First-principles data

- RuO₂(110) (P4₂/mnm) contact on Cu₂HgSiSe₄(010) (Pmn2₁): r2SCAN+rVV10 with HSE06 band edges (remark: this method failed a lab check: a barrier's change between two metals on one substrate) n-SBH 0.33 eV, p-SBH 0.71 eV
- C₈H₁₀Br₃Cu₂NO₂ in P1̄: r2SCAN+rVV10 average Bader volume of N 10.9 Å³, average Bader volume of H 5.9 Å³, average Bader volume of Cu 14.7 Å³, average Bader volume of C 9.4 Å³, average Bader volume of O 15.1 Å³, average Bader volume of Br 35.5 Å³
- TaMoPt₂ in P4/mmm: r²SCAN Re(ε) at 633 nm 3.5, ε_2 at 633 nm 34
- Zr₁₀Ga₆N in P3̄1m, neutral missing Zr atom (site 3 of 3), supercell of 34 atoms: GGA-PBEsol density of electronic states g(E) within roughly 0.4 eV on either side of the Fermi level 0.815 states/eV per atom
- Sc6Au5Sn in Immm: r²SCAN DOS at the Fermi level (SOC included) 0.64 per eV per atom
- Fe₃Co₄Ge₂ in P3̄m1: r²SCAN r.m.s. amplitude of thermal vibration of Fe along the c-axis at T = 298 K 0.063 Å, square root of the mean-square displacement (MSD) of Fe along an axis normal to c at 298 K 0.064 Å, r.m.s. amplitude of thermal vibration of Co along the c-axis at T = 298 K 0.065 Å, square root of the mean-square displacement (MSD) of Co along an axis normal to c at 298 K 0.065 Å, r.m.s. amplitude of thermal vibration of Ge along the c-axis at T = 298 K 0.066 Å, square root of the mean-square displacement (MSD) of Ge along an axis normal to c at 298 K 0.065 Å
- CaMg2NAs in P4/mmm: GGA-PBEsol Hill-averaged shear modulus G_H 65.87 GPa, aggregate Young's modulus Y (VRH) 155.0 GPa, c11 166.8 GPa, c12 57.79 GPa, c13 27.04 GPa, c33 164.7 GPa
- SiO₂ in I4̄3m: r²SCAN per-axis rms displacement of Si atoms from equilibrium at 298 K 0.083 Å, per-axis rms displacement of O atoms from equilibrium at 298 K 0.123 Å
- Pu₂Br₃F in C2/m: r2SCAN+rVV10 theoretical fundamental gap including spin–orbit effects 0.00 eV
- ScInSe₂ in R3m, H interstitial, in the growth regime where the defect forms most readily: r2SCAN+rVV10 with HSE06 band edges defect formation energy E^f for a mid-gap Fermi level 0.78 eV
- Sc₃RhB₂ in Pnma: r²SCAN density 4.53 g/cm^3, decomposition energy ΔE_d (compound minus competing phases) 383 meV atom⁻¹, cohesion energy 5.42 eV atom⁻¹, D(E_F) 0.50 per eV per atom
- Pna21 MgGeN2(010) on Pna21 ZnSiN2(010): r2SCAN+rVV10 W_sep 4.70 J m⁻², shortest nearest-neighbour distance across the interface 1.74 Å, interface dipole barrier -0.944 eV
- ordered Si₀.₅Ge₀.₁₂₅Sn₀.₃₇₅ in P4̄3m: BLYP (remark: without LO-TO splitting) highest-frequency Γ mode without LO–TO splitting 329 1/cm
- Ga8Bi7Sb in F-43m: r2SCAN+rVV10 density 7.15 g/cm^3, decomposition energy ΔE_d (compound minus competing phases) 7 meV atom⁻¹, cohesion energy 2.82 eV atom⁻¹, D(E_F) 0.03 per eV per atom
- Pd8Au2S in P-1: r²SCAN plasma frequency 3.52 eV, root-mean-square Fermi velocity 3.86 ×10⁵ m/s, product of electrical resistivity ρ and carrier mean free path λ 16.2 ×10⁻¹⁶ Ω m², min. plasma freq. 3.39 eV, largest principal plasma frequency 3.72 eV, ρ_0λ along the best axis 14.6 ×10⁻¹⁶ Ω m²
- ZrTiSi in I4/mmm: r2SCAN+rVV10 (remark: doubtful: it includes the strain energy of another functional's geometry) formation energy from the elements -0.82 eV atom⁻¹